r2SCAN meta-GGA predicts that MgCdZnO3 in P21 has a unit cell volume (12 atoms) of 157.1 Å³.
r2SCAN+D4 gives Al1 As1 Cl7 Li1 in P6₃mc a cell volume (Z = 2) of 537.6 Å³.
r2SCAN+SOC gives Bi2 Sn2 Te5 in Cm a volume of the conventional unit cell (Z = 2) of 638.0 Å³.
r2SCAN+U predicts that Mg3 O4 V1 in P2/c has a cell volume V of 152.0 Å³ and a number of formula units Z of 2.
r2SCAN meta-GGA predicts that W4Mn3 in P6/mmm has a volume of the conventional unit cell (Z = 1) of 99.68 Å³.
DFT (PBEsol) predicts that Cs2 Cu4 Ni2 P5 in I4/mmm has a volume of the conventional unit cell (26 atoms) of 491.4 Å³.
TPSS gives Ca2 O6 Pb1 Sn1 in P4/mmm a unit cell volume (10 atoms) of 142.5 Å³.
r2SCAN meta-GGA predicts that Au2 Ca2 Cl1 O4 Y1 in P3̄m1 has a unit cell volume (10 atoms) of 178.5 Å³ and a volume per atom of 17.85 Å³.
DFT (PBEsol) gives Al1 C2 Nb1 Ti2 in P6₃mc a unit-cell volume (Z = 2) of 151.8 Å³ and a volume per atom of 12.65 Å³.
HSE06 hybrid DFT gives CuAl2-type In₂Cu a volume of the conventional unit cell of 239.6 Å³ and a number of atoms in the cell of 12.
PET-OMat-S (machine-learned potential) predicts that Cd8 S1 Se4 Te3 in P3m1 has a volume of the unit cell (16 atoms) of 507.9 Å³.
vdW-DF2 predicts that Br3 In1 in C2/m has a volume of the conventional unit cell (Z = 4) of 554.9 Å³.
r2SCAN meta-GGA gives Ag1 Sc1 Se2 in R3̄m a unit cell volume (hexagonal axes, 12 atoms) of 316.6 Å³ and a volume per atom of 26.38 Å³.
r2SCAN+rVV10 predicts that Tl3ScSe3 in P21/m has a conventional cell volume of 404.6 Å³, a number of atoms in the cell of 14 and a volume per atom of 28.90 Å³.
r2SCAN meta-GGA gives Pd1 Te3 in P3̄m1 a unit cell volume (12 atoms) of 321.8 Å³.
PET-OMat-S (machine-learned potential) gives Co7 Rh1 in C2/m a unit cell volume of 182.4 Å³ and a number of formula units Z of 2.
optB88-vdW gives In2 P2 Sr1 in R3̄m a unit-cell volume (hexagonal axes) of 401.8 Å³ and a number of atoms in the cell of 15.
r2SCAN meta-GGA gives Ta₂AlC MAX phase a unit-cell volume (Z = 2) of 113.9 Å³ and a volume per atom of 14.24 Å³.
DFT-LDA predicts that orthorhombic-II ZrO₂ has a unit cell volume (12 atoms) of 116.4 Å³ and a volume per atom of 9.697 Å³.
r2SCAN meta-GGA predicts that Be7NbO9F in C2 has a cell volume (Z = 4) of 580.3 Å³ and a volume per atom of 8.060 Å³.
DFT-LDA predicts that F6 In1 Li1 Rb2 in Fm3̄m has a unit cell volume (40 atoms) of 549.2 Å³.
BEEF-vdW predicts that Pd1 Te1 in Cmcm has a cell volume V (8 atoms) of 193.9 Å³.
DFT (PBEsol) gives Ga1 In4 P3 Sb2 in Imm2 a unit cell volume (20 atoms) of 553.6 Å³.
r2SCAN meta-GGA gives Bi1 Ga4 In12 P15 in P4̄m2 a cell volume V (32 atoms) of 799.7 Å³.
Stillinger-Weber (force field) predicts that Hg1 Se2 Te1 Zn2 in Cm has a volume of the conventional unit cell (12 atoms) of 316.0 Å³.
MACE-MPA-0 (machine-learned potential) predicts that Cd4 Hf1 O8 Sn1 in P2/m has a volume of the unit cell of 186.0 Å³ and a number of formula units Z of 1.
r2SCAN meta-GGA predicts that Ga1 Ni4 Pt4 in I4/mmm has a unit cell volume of 235.6 Å³ and a number of formula units Z of 2.
DFT (PBEsol) gives Mo1 Si4 Ta1 Zr2 in Pmm2 a unit cell volume of 131.5 Å³ and a number of formula units Z of 1.
rev-vdW-DF2 predicts that Nb1 S5 W1 in P2₁/m has a unit cell volume of 265.5 Å³ and a number of formula units Z of 2.
rVV10 predicts that C1 S2 in P4₂/mnm has a unit cell volume (Z = 2) of 153.5 Å³.
SevenNet-0 (machine-learned potential) gives Ag1 Cs1 Mg1 Te2 in Cmme a unit cell volume (Z = 4) of 767.6 Å³.
r2SCAN meta-GGA gives Au1 P2 Sn1 in C2/m a conventional cell volume (8 atoms) of 167.4 Å³.